{"formula": "Hf4Se4TeS3", "sg": "P3m1, trigonal", "xc": "r2SCAN+D3(BJ)", "unit cell volume [Å³]": 303.4, "number of atoms in the cell": 12}
{"formula": "Bi5Sr8Cl", "sg": "I-4, tetragonal", "xc": "r2SCAN+rVV10", "unit cell volume (Z = 2) [Å³]": 1016}
{"formula": "CoWGe", "sg": "P-62m, hexagonal", "xc": "MACE-MPA-0 (machine-learned potential)", "unit cell volume [Å³]": 119.7, "number of formula units Z": 3}
{"formula": "disodium acetylide", "sg": "Fm-3m, cubic", "xc": "DFT-r2SCAN", "unit cell volume [Å³]": 127.1, "number of atoms in the cell": 8, "volume per atom [Å³]": 15.89}
{"formula": "chalcopyrite silver indium disulfide", "xc": "DFT-r2SCAN", "unit cell volume [Å³]": 393.1, "number of atoms in the cell": 16}
{"formula": "NiIrO4", "sg": "I41md", "xc": "r2SCAN+U", "unit cell volume [Å³]": 242.4, "number of atoms in the cell": 24}
{"formula": "Re2AgBa4LiN8", "sg": "Pm, monoclinic", "xc": "DFT-r2SCAN", "unit cell volume [Å³]": 279.8, "number of atoms in the cell": 16, "volume per atom [Å³]": 17.49}
{"formula": "RbBr2F", "sg": "P63/mmc, hexagonal", "xc": "DFT-r2SCAN", "unit cell volume (8 atoms) [Å³]": 283.7}
{"formula": "β-Si3N4", "sg": "P63/m", "xc": "TM", "unit cell volume [Å³]": 145.9, "number of atoms in the cell": 14}
{"formula": "PdV4", "sg": "Fmmm, orthorhombic", "xc": "DFT-r2SCAN", "unit cell volume (20 atoms) [Å³]": 271.3, "volume per atom [Å³]": 13.56}
{"formula": "Ga3BAs4", "sg": "P-43m, cubic", "xc": "PET-OMAD-S (machine-learned potential)", "unit cell volume (Z = 1) [Å³]": 161.1}
{"formula": "GaInBP3", "sg": "P63mc, hexagonal", "xc": "PET-OMAD-S (machine-learned potential)", "unit cell volume (Z = 2) [Å³]": 223.7, "volume per atom [Å³]": 18.64}
{"formula": "MgHg2Te3", "sg": "Cc", "xc": "DFT-HSE06", "unit cell volume (24 atoms) [Å³]": 835.0}
{"formula": "Ru3V3Nb2", "sg": "Cmmm, orthorhombic", "xc": "DFT-r2SCAN", "unit cell volume [Å³]": 232.3, "number of atoms in the cell": 16}
{"formula": "gold monoselenide", "sg": "C2/m, monoclinic", "xc": "vdW-DF-cx", "unit cell volume (Z = 4) [Å³]": 177.9}
{"formula": "GaAl3Ti2Lu", "sg": "Fmm2, orthorhombic", "xc": "PET-OMAD-S (machine-learned potential)", "unit cell volume [Å³]": 483.9, "number of atoms in the cell": 28}